First-principles data

| Formula | Symmetry | Theory | Remark | Result |
|---|---|---|---|---|
| KLaZr2O6 | Pmm2 | MACE-MPA-0 (machine-learned potential) | - | cell volume 147.5 Å³; number of formula units Z 1 |
| TaPtGe | P2_1/m | HISS+SOC | - | cell volume V 95.24 Å³; number of formula units Z 2; volume per atom 15.87 Å³ |
| CuCd2InSe4 | Cm | PET-OMat-S (machine-learned potential) | - | cell volume V 441.2 Å³; number of formula units Z 2 |
| FeRh2Al3 | P4/mmm | r2SCAN | - | cell volume (Z = 1) 75.58 Å³; volume per atom 12.60 Å³ |
| ZrSi5N8 | I-4 | GFN1-xTB (tight binding) | - | volume of the unit cell 308.7 Å³; number of formula units Z 2 |
| Ca2Hf3Ge4 | Pnma | r2SCAN | - | cell volume 760.3 Å³; number of atoms in the cell 36; volume per atom 21.12 Å³ |
| Mn3Fe3PtCo | P4mm | PBEsol | doubtful | unit cell volume (Z = 1) 88.51 Å³; volume per atom 11.06 Å³ |
| SnSi2Se6 | C2/c | r²SCAN+rVV10 | - | volume of the unit cell (36 atoms) 976.0 Å³ |
| C18H14Cl2CoN4 | Pc | r²SCAN+rVV10 | - | volume of the unit cell 878.3 Å³; number of formula units Z 2; volume per atom 11.26 Å³ |
| MgAgAl | Cmcm | r2SCAN | - | unit-cell volume 432.0 Å³; number of atoms in the cell 24 |
| In2PAs | I-42d | PET-OMat-S+D3(BJ) (machine-learned potential) | - | volume of the unit cell 432.2 Å³; number of atoms in the cell 16 |
| NdNi5Hg | Pnma | PBE | - | unit cell volume (Z = 4) 415.5 Å³ |
| Zr2TaNb2N5 | R3m | PET-OMAD-S (machine-learned potential) | - | cell volume V (hexagonal axes, 30 atoms) 329.0 Å³ |
| Sn3PbTe4 | Pm-3m | PBEsol | - | unit-cell volume (8 atoms) 252.1 Å³; volume per atom 31.51 Å³ |
| Pd2PtAl | P4/mmm | SG4 | - | unit cell volume (Z = 1) 56.99 Å³ |
| BaNiGa | P-6m2 | r2SCAN | - | cell volume V (3 atoms) 75.74 Å³ |
| Cs2Pd | P6_3/mmc | PBE | - | unit-cell volume 266.0 Å³; number of formula units Z 2; volume per atom 44.33 Å³ |
| Cs2NaCuH6 | I4/mmm | r2SCAN | - | unit cell volume (20 atoms) 383.2 Å³ |
| BaSn2S5 | Pccn | optB86b-vdW | - | unit cell volume (32 atoms) 807.7 Å³ |
| Li3Rh4AgCd4Sn4 | P-42m | r²SCAN+rVV10 | - | unit cell volume (Z = 1) 269.4 Å³ |
| Ca2TeSe | P4/nmm | PBE+D3(BJ) | - | unit cell volume (16 atoms) 454.9 Å³; volume per atom 28.43 Å³ |
| Bi3Se2S2 | C2/m | r²SCAN+rVV10 | - | unit cell volume (14 atoms) 411.0 Å³ |
| TaMoCN | P3m1 | PBE | - | cell volume (Z = 1) 43.12 Å³; volume per atom 10.78 Å³ |
| K3CrS4 | Fmm2 | r²SCAN+rVV10 | - | cell volume (32 atoms) 858.2 Å³ |